Computed values

1. AgInTe2 chalcopyrite: GGA-PBEsol conventional cell volume 527.8 Å³, number of atoms in the cell 16
2. K2YBiSeS3 (Pm, No. 6): HSE conventional cell volume 219.0 Å³, number of atoms in the cell 8
3. BaB2O4 (Imma, No. 74): r²SCAN conventional cell volume (Z = 4) 312.2 Å³
4. Mg2Zn3HgO6 (C2, No. 5): LDA conventional cell volume 245.8 Å³, number of atoms in the cell 24
5. Cs3TeO3F3 (R3, No. 146): SevenNet-l3i5 (machine-learned potential) conventional cell volume (hexagonal axes, 30 atoms) 674.6 Å³, volume per atom 22.49 Å³
6. CoNi3Sn4 (P2/m, No. 10): GGA-PBEsol conventional cell volume (Z = 1) 133.5 Å³
7. ScRh4In3 (R-3m, No. 166): HSE conventional cell volume (hexagonal axes, Z = 3) 391.3 Å³, volume per atom 16.30 Å³
8. kotulskite (PdTe) (P6_3/mmc, No. 194): GGA-PBE conventional cell volume (Z = 2) 88.13 Å³
9. L10 ZnPd (P4/mmm, No. 123): r²SCAN conventional cell volume (Z = 1) 28.01 Å³
10. CdZn7Se8 (F-43m): r²SCAN conventional cell volume 1502 Å³, number of atoms in the cell 64, volume per atom 23.47 Å³
11. NaBiSe2 (P4/mmm, No. 123): r²SCAN conventional cell volume 103.0 Å³, number of atoms in the cell 4
12. ScY2Ga2N5 (R3m, No. 160): HSE conventional cell volume (hexagonal axes, 30 atoms) 437.7 Å³
13. BaPbS2 (R-3m, No. 166): GGA-PBEsol conventional cell volume (hexagonal axes) 346.9 Å³, number of atoms in the cell 12, volume per atom 28.91 Å³
14. KLaTi2O6 (Pmm2): GGA-PBE conventional cell volume (Z = 1) 123.4 Å³, volume per atom 12.34 Å³
15. BaGeO3 (R-3, No. 148): r²SCAN conventional cell volume (hexagonal axes) 424.5 Å³, number of atoms in the cell 30, volume per atom 14.15 Å³
16. WOCl4 (I4, No. 79): rev-vdW-DF2 conventional cell volume 280.7 Å³, number of atoms in the cell 12
17. Sn3Se4 (Pbam, No. 55): r²SCAN+rVV10 conventional cell volume (Z = 2) 400.3 Å³, volume per atom 28.59 Å³
18. CoSb2Te4 (R-3m, No. 166): rev-vdW-DF2 conventional cell volume (hexagonal axes, Z = 3) 577.1 Å³
19. bixbyite In2O3 (Ia-3, No. 206): r²SCAN conventional cell volume 1048 Å³, number of atoms in the cell 80
20. VMo3Co4Si4 (P-43m): GGA-PBE conventional cell volume (Z = 1) 167.8 Å³
21. hexagonal LiCdBO3: r²SCAN conventional cell volume (18 atoms) 194.8 Å³, volume per atom 10.82 Å³
22. LaNi4Zn (Cmmm, No. 65): MACE-MPA-0 (machine-learned potential) conventional cell volume 178.9 Å³, number of atoms in the cell 12
23. L21 TiCu2Al: r²SCAN conventional cell volume (16 atoms) 214.2 Å³
24. CsCoO2 (P4/nmm, No. 129): rev-vdW-DF2+U (remark: not the ground state; doubtful: it relaxed to a cell whose proportions differ from the given one's by over 8%) conventional cell volume 137.2 Å³, number of atoms in the cell 8, volume per atom 17.15 Å³
25. CaZnGeO4 (I-4, No. 82): r²SCAN conventional cell volume (14 atoms) 184.0 Å³
26. AgBiOTe (P4/nmm, No. 129): HSE conventional cell volume (8 atoms) 168.6 Å³
27. TaNb4N5 (C2/m, No. 12): PET-OMat-S (machine-learned potential) conventional cell volume 221.4 Å³, number of formula units Z 2
28. La3Si2O (Cmmm): r²SCAN+rVV10 conventional cell volume 276.6 Å³, number of formula units Z 2
29. PdCu6Sn (P-6m2, No. 187): r²SCAN conventional cell volume 105.0 Å³, number of atoms in the cell 8, volume per atom 13.12 Å³
30. C7H9NO6S (P-1): r²SCAN+rVV10 conventional cell volume 440.2 Å³, number of atoms in the cell 48
31. Ta4GeC3 (P-43m): r²SCAN conventional cell volume (8 atoms) 129.0 Å³, volume per atom 16.13 Å³
32. Zr2AgIn (Cmmm, No. 65): revTPSS conventional cell volume 162.9 Å³, number of formula units Z 2